First-principles data

| Crystal | Space group | System | Method | Remark | Result | expt. |
|---|---|---|---|---|---|---|
| FeRuP$_{2}$ | P2$_{1}$/m, #11 | - | r²SCAN | - | density 7.31 g/cm³ | - |
| amorphous Se$_{21}$Te$_{79}$ | - | - | r²SCAN+rVV10 | a learned potential made the glass | density 5.59 g/cm³ | - |
| CuGaGeS$_{4}$ | I$\bar{4}$, #82 | - | r²SCAN+rVV10 | - | density 4.01 g/cm³; energy above competing phases -6 meV/atom; cohesive energy 3.95 eV/atom | CuGaGeS4 (tetragonal): density 3.83 g/cm³ (directly measured density) |
| W$_{2}$AlInO$_{8}$ | Cm, #8 | - | HSE06 | - | density 8.163 g/cm³; mean distance to the nearest neighbour 1.930 Å; lattice constant a 9.305 Å; lattice constant b 5.919 Å; lattice constant c 4.717 Å; β of the conventional cell 93.25 ° | - |
| amorphous Ge$_{20}$Sb$_{27}$Se$_{53}$ | - | - | r²SCAN+rVV10 | a learned potential made the glass | density 4.982 g/cm³; Young's modulus 20.626 GPa; mean coordination 2.743; mean bond length 2.563 Å; formation energy -0.142 eV/atom | - |
| amorphous B$_{20}$Co$_{10}$Fe$_{57}$Hf$_{13}$ | - | - | r²SCAN | a learned potential made the glass | density 9.03 g/cm³ | - |
| Mo4O4(PO4)5 | Cc | - | r²SCAN+rVV10 | - | density 3.27 g/cm³; energy above competing phases 12 meV/atom; cohesive energy 5.55 eV/atom | - |
| VCoAl | Cmcm, #63 | - | r²SCAN | - | density 6.28 g/cm³; energy above competing phases 49 meV/atom; cohesive energy 4.69 eV/atom; states at Fermi level 0.44 per eV per atom | - |
| Bi$_{6}$RuO$_{12}$ | P$\bar{1}$, #2 | - | r²SCAN | - | density 9.02 g/cm³; energy above competing phases 25 meV/atom; cohesive energy 4.06 eV/atom; states at Fermi level 0.17 per eV per atom | - |
| Zn$_{35}$MoO$_{36}$ | Cm, #8 | - | r²SCAN | - | density 5.73 g/cm³; cohesive energy 3.81 eV/atom | - |
| MgCd$_{3}$S$_{3}$Se | Cm, #8 | - | r²SCAN | - | density 4.361 g/cm³; mean distance to the nearest neighbour 2.519 Å; lattice constant a 15.37 Å; lattice constant b 4.173 Å; lattice constant c 7.211 Å; β of the conventional cell 117.9 ° | - |
| Ti$_{3}$BN | Pmn2$_{1}$, #31 | - | r²SCAN | - | density 4.81 g/cm³; cohesive energy 6.21 eV/atom; states at Fermi level 0.532 per eV per atom | - |
| Y$_{4}$C$_{3}$ | I$\bar{4}$3d, #220 | - | r²SCAN | - | density 5.322 g/cm³; mean distance to the nearest neighbour 2.433 Å; lattice constant a 7.877 Å; mean distance from the Y site to its 3 nearest neighbours 2.433 Å | - |
| NaMgAs | P4/nmm | - | r²SCAN+rVV10 | - | density 3.01 g/cm³; energy above competing phases -97 meV/atom; cohesive energy 2.79 eV/atom | - |
| amorphous B$_{18}$Fe$_{71}$Mo$_{11}$ | - | - | r²SCAN | a learned potential made the glass | density 7.75 g/cm³ | - |
| CoRhAlGe$_{2}$ | P3m1, #156 | - | r²SCAN | - | density 7.68 g/cm³; cohesive energy 4.63 eV/atom; states at Fermi level 0.259 per eV per atom | - |
| Be3Sb2P4 | P21/m | - | r²SCAN+rVV10 | - | density 3.75 g/cm³; energy above competing phases 67 meV/atom; cohesive energy 3.72 eV/atom; states at Fermi level 0.05 per eV per atom | - |
| RbLiBa$_{2}$Th$_{4}$CO$_{3}$F$_{12}$ | Cmme, #67 | - | r²SCAN+rVV10 | - | density 7.21 g/cm³; energy above competing phases -10 meV/atom; cohesive energy 6.33 eV/atom | - |
| Zr$_{3}$TiO$_{8}$ | I$\bar{4}$2m, #121 | - | r²SCAN | - | density 5.61 g/cm³; energy above competing phases 22 meV/atom; cohesive energy 7.32 eV/atom | - |
| Sc2Ti2O7 | C2/m | - | r²SCAN | - | density 3.44 g/cm³; energy above competing phases 10 meV/atom; cohesive energy 6.94 eV/atom | - |
| NaInGeSe$_{4}$ | I$\bar{4}$, #82 | - | r²SCAN+rVV10 | - | density 4.54 g/cm³; energy above competing phases 14 meV/atom; cohesive energy 3.36 eV/atom | - |
| metacinnabar (HgS) | - | +0.5% [001] uniaxial strain | r²SCAN | - | density 7.412 g/cm³; mean distance to the nearest neighbour 2.568 Å; shortest distance from Hg to its first shell of neighbours 2.568 Å; longest distance from Hg to its first shell of neighbours 2.568 Å; mean transverse strain -0.222 % | unstrained HgS (β (black), F-43m): density 7.73 g/cm³ (powder) |
| Sn$_{4}$Si$_{5}$Ge | Imm2, #44 | - | r²SCAN | - | density 4.416 g/cm³; mean distance to the nearest neighbour 2.514 Å; lattice constant a 4.158 Å; lattice constant b 4.182 Å; lattice constant c 29.76 Å; mean distance from Si to its 4 nearest neighbours 2.514 Å | - |
| CoIn$_{2}$Te$_{4}$ | P$\bar{3}$m1, #164 | - | r²SCAN+rVV10 | - | density 6.14 g/cm³; energy above competing phases 71 meV/atom; cohesive energy 3.17 eV/atom; states at Fermi level 0.15 per eV per atom | - |